We ran r2SCAN with spin–orbit coupling on holes in antiperovskite Sr3SbN (remark: The undoped crystal's own electrons and holes change the coefficient by 10 μV/K or more up to 10¹⁸ per cm³ at 600 K and up to 10¹⁹ at 900 K, and the second set's often at heavier doping and lower temperature too. Those values, of which some even have their sign reversed, hang on the gap, and on giving electrons and holes the same relaxation time. r2SCAN usually makes a gap too narrow. HSE06 gives these bands a gap of 0.86 eV) and found that its Seebeck coefficient at 300 K and a carrier concentration of 1e+18 cm⁻³ is 411 μV/K, its Seebeck coefficient at 300 K and a carrier concentration of 1e+19 cm⁻³ is 224 μV/K, its Seebeck coefficient at 300 K and a carrier concentration of 1e+20 cm⁻³ is 99 μV/K and its Seebeck coefficient at 300 K and a carrier concentration of 1e+21 cm⁻³ is 37 μV/K. When trigonal ordered Sr0.5Ca0.5MgSn (P-3m1, no. 164) is calculated with hybrid DFT (HSE06), the calculated electronic band gap is 0.00 eV. We ran DFT (r2SCAN) on hexagonal Y-Mg-Cu compound YMg2Cu3 (P63/mmc, no. 194) and found that its hyperbolic bandwidth is 0.00 eV and its average interband ε₂ between 800 and 2500 nm is 44. When BaFeAm2S5 (I4/mcm) is calculated with DFT (r2SCAN), the calculated insulating-spin bandgap is 2.80 eV. When tetragonal Nb-Ni-Ga compound NbNi12Ga3 (P4/mmm, no. 123) is calculated with DFT (r2SCAN), the elastic constant C11 is 298 GPa, the elastic constant C12 is 163 GPa, the elastic constant C13 is 172 GPa, the elastic constant C33 is 281 GPa, the elastic constant C44 is 134 GPa and the elastic constant C66 is 127 GPa. We ran r2SCAN with spin–orbit coupling on electrons as charge carriers in orthorhombic ordered HgTe0.75Se0.25 (Pmn21, no. 31) (remark: The undoped crystal's own electrons and holes change the coefficient by 10 μV/K or more up to 10¹⁸ per cm³ at 300 K, up to 10¹⁹ at 600 K and up to 10¹⁹ at 900 K, and the second set's often at heavier doping and lower temperature too. Those values hang on the gap, and on giving electrons and holes the same relaxation time. r2SCAN usually makes a gap too narrow. HSE06 gives these bands no gap) and found that its Seebeck coefficient at 900 K and a carrier concentration of 1e+18 cm⁻³ is -68 μV/K, its Seebeck coefficient at 900 K and a carrier concentration of 1e+19 cm⁻³ is -85 μV/K and its Seebeck coefficient at 900 K and a carrier concentration of 1e+20 cm⁻³ is -69 μV/K. We ran DFT (r2SCAN) on rhombohedral Zr4CuC2N (R-3m, no. 166) and found that its shear modulus is 112 GPa, its E is 279 GPa, its Poisson ratio (ν) is 0.24, its density ρ is 6.82 g/cc, its bulk modulus is 180 GPa and its universal anisotropy factor AU is 0.42. When MgYAl4 (P-3m1) is calculated with GAM, the calculated electronic band gap is 0.00 eV.